tetragonal Ca$_2$Ni$_4$Ge$_3$P (P4mm, no. 99) / r2SCAN meta-GGA / unscreened Drude ħω_p 4.80 eV / ħω of the lowest plasmon 17.03 eV / solar absorptance of an opaque sample 43 % / VLT (10 nm film) 43 % / hyperbolic bandwidth 0.00 eV / average interband ε₂ between 800 and 2500 nm 20